DFT results

With r2SCAN+rVV10, we obtain for RbSmGeSe4 [P212121] a mean Bader basin volume (Rb) of 29.7 Å³, a mean Bader basin volume (Sm) of 18.8 Å³, a mean Bader basin volume (Ge) of 14.6 Å³ and a mean Bader basin volume (Se) of 36.1 Å³.

Calculations on simple hexagonal Sn with DFT (r2SCAN) yield a mean Bader basin volume (Sn) of 27.5 Å³.

With DFT (r2SCAN), we obtain for Hf3Mn2Ga [P4/mmm] a mean Bader basin volume (Hf) of 14.7 Å³, a mean Bader basin volume (Mn) of 17.4 Å³ and a mean Bader basin volume (Ga) of 19.9 Å³.

With DFT (r2SCAN), we obtain for intermetallic Ti6Pt7Ga16 [Fm-3m] a mean Bader basin volume (Ti) of 12.3 Å³, a mean Bader basin volume (Pt) of 22.4 Å³ and a mean Bader basin volume (Ga) of 14.2 Å³.

Calculations on Y3Co3Si7 [Amm2] with DFT (r2SCAN) yield a mean Bader basin volume (Y) of 14.5 Å³, a mean Bader basin volume (Co) of 15.2 Å³ and a mean Bader basin volume (Si) of 16.7 Å³.

With DFT (r2SCAN), we obtain for Zn2SiS4 [I-42m] a mean Bader basin volume (Zn) of 13.1 Å³, a mean Bader basin volume (Si) of 5.7 Å³ and a mean Bader basin volume (S) of 28.2 Å³.

Calculations on intermetallic Pd4Au5Ga [C2/m] with DFT (r2SCAN) yield a mean Bader basin volume (Pd) of 15.5 Å³, a mean Bader basin volume (Au) of 17.6 Å³ and a mean Bader basin volume (Ga) of 11.8 Å³.

Calculations on K6NbP4 (potassium niobium phosphide) [P63mc] with r2SCAN+rVV10 yield a mean Bader basin volume (K) of 23.6 Å³, a mean Bader basin volume (Nb) of 16.4 Å³ and a mean Bader basin volume (P) of 45.5 Å³.

Calculations on Na2NiRh2S6 [C2/m] with DFT (r2SCAN) yield a mean Bader basin volume (Na) of 9.5 Å³, a mean Bader basin volume (Ni) of 9.3 Å³, a mean Bader basin volume (Rh) of 14.1 Å³ and a mean Bader basin volume (S) of 24.7 Å³.

With DFT (r2SCAN), we obtain for HfMn10Si2 [Cmcm] a mean Bader basin volume (Hf) of 15.2 Å³, a mean Bader basin volume (Mn) of 13.3 Å³ and a mean Bader basin volume (Si) of 15.7 Å³.

With DFT (r2SCAN), we obtain for Li6SeO6 [R-3] a mean Bader basin volume (Li) of 3.0 Å³, a mean Bader basin volume (Se) of 6.3 Å³ and a mean Bader basin volume (O) of 15.0 Å³.

With r2SCAN+U, we obtain for CsPb2NpCl8 (cesium lead neptunium chloride) [P-1] a mean Bader basin volume (Cs) of 37.6 Å³, a mean Bader basin volume (Pb) of 26.7 Å³, a mean Bader basin volume (Np) of 21.4 Å³ and a mean Bader basin volume (Cl) of 34.9 Å³.